Simulation summary

Formula, Symmetry, Theory, Result
orthorhombic lithium platinum chloride (Li₂PtCl₆), Pnnm, r2SCAN, unit cell volume (Z = 2) 388.6 Å³
tetragonal sodium lead arsenide (NaPbAs), P4₂/mmc, r2SCAN, unit cell volume (Z = 2) 185.9 Å³; volume per atom 30.99 Å³
monoclinic TiSeI, P2₁/m, r²SCAN+rVV10, unit cell volume (6 atoms) 162.3 Å³
half-Heusler TiPdSn, F4̄3m, PBE, unit cell volume 239.8 Å³; number of atoms in the cell 12
rhombohedral barium tantalum sulfide (Ba₅Ta₄S₁₅), R3̄m, HSEsol, unit cell volume (hexagonal axes) 1694 Å³; number of formula units Z 3; volume per atom 23.53 Å³
rock-salt KCl, Fm-3m, PET-OMat-S (machine-learned potential), unit cell volume (8 atoms) 260.4 Å³
cubic SrF2, Fm-3m, r2SCAN, unit cell volume (Z = 4) 194.2 Å³
Zr2Ag, I4/mmm, BLYP, unit cell volume 134.5 Å³; number of atoms in the cell 6
hexagonal silver tin nitride (AgSnN), P6₃mc, PBE, unit cell volume (Z = 2) 101.6 Å³
MnSnBr6, R-3, PBEsol, "unit cell volume (hexagonal axes, Z = 3) 666.7 Å³"
orthorhombic intermetallic Ca₂MgCu₂, Immm, r2SCAN, unit cell volume 229.2 Å³; number of atoms in the cell 10
tetragonal In (indium metal), I4₁/amd, PBE, unit cell volume 116.0 Å³; number of atoms in the cell 4